Computed values

Calculations on Mn3OF8 in Cc with r²SCAN+U yield a mean atoms-in-molecules (AIM) basin volume for Mn of 7.2 Å³, a mean atoms-in-molecules (AIM) basin volume for O of 14.0 Å³ and a mean atoms-in-molecules (AIM) basin volume for F of 13.3 Å³.

Calculations on cubic Sr3Ir4Ge4 in #217 with r²SCAN yield a mean atoms-in-molecules (AIM) basin volume for Sr of 18.6 Å³, a mean atoms-in-molecules (AIM) basin volume for Ir of 23.9 Å³ and a mean atoms-in-molecules (AIM) basin volume for Ge of 19.5 Å³.

Calculations on orthorhombic Rb2PbInCl5 in #36 with r²SCAN+rVV10 yield a mean atoms-in-molecules (AIM) basin volume for Rb of 28.7 Å³, a mean atoms-in-molecules (AIM) basin volume for Pb of 24.0 Å³, a mean atoms-in-molecules (AIM) basin volume for In of 32.8 Å³ and a mean atoms-in-molecules (AIM) basin volume for Cl of 34.2 Å³.

With r²SCAN, we obtain for monoclinic Hf3Zr3Pt4 in #6 a mean atoms-in-molecules (AIM) basin volume for Hf of 16.5 Å³, a mean atoms-in-molecules (AIM) basin volume for Zr of 15.2 Å³ and a mean atoms-in-molecules (AIM) basin volume for Pt of 26.2 Å³.

With r²SCAN+U, we obtain for LaNiO2 in P4/mmm a mean atoms-in-molecules (AIM) basin volume for La of 17.6 Å³, a mean atoms-in-molecules (AIM) basin volume for Ni of 12.5 Å³ and a mean atoms-in-molecules (AIM) basin volume for O of 11.4 Å³.

With r²SCAN, we obtain for cubic Ag3HfF8 in #221 a mean atoms-in-molecules (AIM) basin volume for Ag of 17.0 Å³, a mean atoms-in-molecules (AIM) basin volume for Hf of 9.6 Å³ and a mean atoms-in-molecules (AIM) basin volume for F of 12.5 Å³.

Calculations on CaAcAl3O7 in P21 with r²SCAN yield a mean atoms-in-molecules (AIM) basin volume for Ca of 12.8 Å³, a mean atoms-in-molecules (AIM) basin volume for Al of 3.5 Å³, a mean atoms-in-molecules (AIM) basin volume for Ac of 21.3 Å³ and a mean atoms-in-molecules (AIM) basin volume for O of 16.7 Å³.

Calculations on CaYPtCu in F-43m with r²SCAN yield a mean atoms-in-molecules (AIM) basin volume for Ca of 12.9 Å³, a mean atoms-in-molecules (AIM) basin volume for Y of 15.8 Å³, a mean atoms-in-molecules (AIM) basin volume for Pt of 32.0 Å³ and a mean atoms-in-molecules (AIM) basin volume for Cu of 22.6 Å³.

Calculations on Ca2NCl in R-3m with r²SCAN yield a mean atoms-in-molecules (AIM) basin volume for Ca of 13.1 Å³, a mean atoms-in-molecules (AIM) basin volume for N of 21.0 Å³ and a mean atoms-in-molecules (AIM) basin volume for Cl of 28.6 Å³.

Calculations on Sr2ZrPd3As4 in P-4m2 with r²SCAN yield a mean atoms-in-molecules (AIM) basin volume for Sr of 18.7 Å³, a mean atoms-in-molecules (AIM) basin volume for Zr of 16.2 Å³, a mean atoms-in-molecules (AIM) basin volume for Pd of 21.2 Å³ and a mean atoms-in-molecules (AIM) basin volume for As of 23.3 Å³.

With r²SCAN, we obtain for Ni8IrPt2 in P-1 a mean atoms-in-molecules (AIM) basin volume for Ni of 10.3 Å³, a mean atoms-in-molecules (AIM) basin volume for Ir of 15.9 Å³ and a mean atoms-in-molecules (AIM) basin volume for Pt of 16.4 Å³.

With r²SCAN+U+rVV10, we obtain for trigonal RbNiRhBr6 in #149 a mean atoms-in-molecules (AIM) basin volume for Rb of 29.1 Å³, a mean atoms-in-molecules (AIM) basin volume for Ni of 11.1 Å³, a mean atoms-in-molecules (AIM) basin volume for Rh of 14.5 Å³ and a mean atoms-in-molecules (AIM) basin volume for Br of 33.8 Å³.

With r²SCAN, we obtain for monoclinic Hf2IrZn in #11 a mean atoms-in-molecules (AIM) basin volume for Hf of 14.4 Å³, a mean atoms-in-molecules (AIM) basin volume for Ir of 26.1 Å³ and a mean atoms-in-molecules (AIM) basin volume for Zn of 17.9 Å³.

With r²SCAN+rVV10, we obtain for cubic Rb6O(AsO4)Cl in #216 a mean atoms-in-molecules (AIM) basin volume for Rb of 30.0 Å³, a mean atoms-in-molecules (AIM) basin volume for As of 8.3 Å³, a mean atoms-in-molecules (AIM) basin volume for O of 19.6 Å³ and a mean atoms-in-molecules (AIM) basin volume for Cl of 50.0 Å³.

Calculations on monoclinic BaSrPd in #12 with r²SCAN+rVV10 yield a mean atoms-in-molecules (AIM) basin volume for Ba of 41.2 Å³, a mean atoms-in-molecules (AIM) basin volume for Sr of 39.8 Å³ and a mean atoms-in-molecules (AIM) basin volume for Pd of 44.6 Å³.

With r²SCAN, we obtain for cubic Pd3Bi2Se2 in #199 a mean atoms-in-molecules (AIM) basin volume for Pd of 18.7 Å³, a mean atoms-in-molecules (AIM) basin volume for Bi of 25.1 Å³ and a mean atoms-in-molecules (AIM) basin volume for Se of 24.1 Å³.

Calculations on orthorhombic Cr2IrPt in #25 with r²SCAN yield a mean atoms-in-molecules (AIM) basin volume for Cr of 9.8 Å³, a mean atoms-in-molecules (AIM) basin volume for Ir of 18.2 Å³ and a mean atoms-in-molecules (AIM) basin volume for Pt of 18.1 Å³.

Calculations on trigonal SrScAu2Ga2 in #164 with r²SCAN yield a mean atoms-in-molecules (AIM) basin volume for Sr of 20.1 Å³, a mean atoms-in-molecules (AIM) basin volume for Sc of 11.1 Å³, a mean atoms-in-molecules (AIM) basin volume for Au of 29.6 Å³ and a mean atoms-in-molecules (AIM) basin volume for Ga of 19.7 Å³.

With r²SCAN, we obtain for tetragonal Hf3Fe2Ag in #123 a mean atoms-in-molecules (AIM) basin volume for Hf of 14.9 Å³, a mean atoms-in-molecules (AIM) basin volume for Fe of 17.6 Å³ and a mean atoms-in-molecules (AIM) basin volume for Ag of 22.5 Å³.

With r²SCAN, we obtain for tetragonal Hf2ZrNi2 in #127 a mean atoms-in-molecules (AIM) basin volume for Hf of 15.4 Å³, a mean atoms-in-molecules (AIM) basin volume for Zr of 18.2 Å³ and a mean atoms-in-molecules (AIM) basin volume for Ni of 18.8 Å³.

With r²SCAN+U, we obtain for monoclinic Y5V2O12 in #12 a mean atoms-in-molecules (AIM) basin volume for Y of 12.4 Å³, a mean atoms-in-molecules (AIM) basin volume for V of 6.4 Å³ and a mean atoms-in-molecules (AIM) basin volume for O of 13.9 Å³.

With r²SCAN+rVV10, we obtain for monoclinic Cs2Rb3NpS6 in #12 a mean atoms-in-molecules (AIM) basin volume for Cs of 38.2 Å³, a mean atoms-in-molecules (AIM) basin volume for Rb of 30.4 Å³, a mean atoms-in-molecules (AIM) basin volume for Np of 16.8 Å³ and a mean atoms-in-molecules (AIM) basin volume for S of 35.7 Å³.

With r²SCAN+rVV10, we obtain for tetragonal K2NaOI in #123 a mean atoms-in-molecules (AIM) basin volume for K of 20.9 Å³, a mean atoms-in-molecules (AIM) basin volume for Na of 11.3 Å³, a mean atoms-in-molecules (AIM) basin volume for O of 23.6 Å³ and a mean atoms-in-molecules (AIM) basin volume for I of 54.5 Å³.

With r²SCAN, we obtain for Rh6PdPt2 in P42/mnm a mean atoms-in-molecules (AIM) basin volume for Rh of 13.7 Å³, a mean atoms-in-molecules (AIM) basin volume for Pd of 13.9 Å³ and a mean atoms-in-molecules (AIM) basin volume for Pt of 15.9 Å³.

Calculations on tetragonal LaAu2AlGe in #129 with r²SCAN yield a mean atoms-in-molecules (AIM) basin volume for La of 22.2 Å³, a mean atoms-in-molecules (AIM) basin volume for Au of 27.6 Å³, a mean atoms-in-molecules (AIM) basin volume for Al of 8.8 Å³ and a mean atoms-in-molecules (AIM) basin volume for Ge of 17.9 Å³.

Calculations on orthorhombic Mg6Pd2Sn in #71 with r²SCAN yield a mean atoms-in-molecules (AIM) basin volume for Mg of 8.5 Å³, a mean atoms-in-molecules (AIM) basin volume for Pd of 41.1 Å³ and a mean atoms-in-molecules (AIM) basin volume for Sn of 50.5 Å³.

With r²SCAN+U+rVV10, we obtain for monoclinic K2CuVCl6 in #5 a mean atoms-in-molecules (AIM) basin volume for K of 20.9 Å³, a mean atoms-in-molecules (AIM) basin volume for Cu of 12.9 Å³, a mean atoms-in-molecules (AIM) basin volume for V of 9.5 Å³ and a mean atoms-in-molecules (AIM) basin volume for Cl of 28.1 Å³.

With r²SCAN, we obtain for monoclinic Ni4RhCu3 in #13 a mean atoms-in-molecules (AIM) basin volume for Ni of 10.9 Å³, a mean atoms-in-molecules (AIM) basin volume for Rh of 14.8 Å³ and a mean atoms-in-molecules (AIM) basin volume for Cu of 10.8 Å³.

With r²SCAN+rVV10, we obtain for triclinic C28H18Cl6Cu2N2O16 in #2 a mean atoms-in-molecules (AIM) basin volume for N of 12.8 Å³, a mean atoms-in-molecules (AIM) basin volume for H of 3.4 Å³, a mean atoms-in-molecules (AIM) basin volume for Cu of 10.6 Å³, a mean atoms-in-molecules (AIM) basin volume for C of 8.4 Å³, a mean atoms-in-molecules (AIM) basin volume for O of 16.0 Å³ and a mean atoms-in-molecules (AIM) basin volume for Cl of 28.7 Å³.

With r²SCAN, we obtain for orthorhombic Sr2Ge in Pnma a mean atoms-in-molecules (AIM) basin volume for Sr of 23.4 Å³ and a mean atoms-in-molecules (AIM) basin volume for Ge of 54.2 Å³.

With r²SCAN, we obtain for LaPdAgIn in R3m a mean atoms-in-molecules (AIM) basin volume for La of 23.0 Å³, a mean atoms-in-molecules (AIM) basin volume for Pd of 23.7 Å³, a mean atoms-in-molecules (AIM) basin volume for Ag of 24.0 Å³ and a mean atoms-in-molecules (AIM) basin volume for In of 23.4 Å³.

Calculations on monoclinic Y2CoNi in #11 with r²SCAN yield a mean atoms-in-molecules (AIM) basin volume for Y of 17.3 Å³, a mean atoms-in-molecules (AIM) basin volume for Co of 23.7 Å³ and a mean atoms-in-molecules (AIM) basin volume for Ni of 23.4 Å³.